Calculated properties

compound; symmetry; theory; result
monoclinic Pd3Zn2O8; C2/m; r²SCAN+rVV10; "unit cell volume 288.7 Å³; number of formula units Z 2"
Lu3Se2S2; P-1; r²SCAN; "conventional cell volume (7 atoms) 165.5 Å³; volume per atom 23.64 Å³"
cubic TiFeIrAl; F-43m; HSE; "unit cell volume 209.0 Å³; number of formula units Z 4"
monoclinic BaMnCrO6; P21/c; r²SCAN+U; "unit cell volume 1019 Å³; number of formula units Z 8; volume per atom 14.15 Å³"
trigonal SrRhAl; P3m1; r²SCAN; conventional cell volume (Z = 26) 2116 Å³
triclinic KGaTe3; P1; r²SCAN+rVV10; unit-cell volume (Z = 2) 377.3 Å³
rhombohedral BeGeSb2; R3m; GGA-PBEsol; "unit cell volume (hexagonal axes) 301.7 Å³; number of formula units Z 3; volume per atom 25.14 Å³"
monoclinic WMoO6; C2/m; r²SCAN; "unit cell volume 209.0 Å³; number of formula units Z 2; volume per atom 13.06 Å³"
orthorhombic CdHg3S3Te; Pmn21; Stillinger-Weber (force field); "volume of the conventional unit cell 431.8 Å³; number of formula units Z 2"
C18H30Ag6N4O18S2; P-1; r²SCAN+rVV10; "volume of the conventional unit cell 741.8 Å³; number of atoms in the cell 78; volume per atom 9.510 Å³"
ordered Hf0.5Zr0.5O2; P-4m2; TPSS; "cell volume V 67.11 Å³; number of atoms in the cell 6"
cubic NbSnO4; P213; HSE; conventional cell volume (24 atoms) 360.3 Å³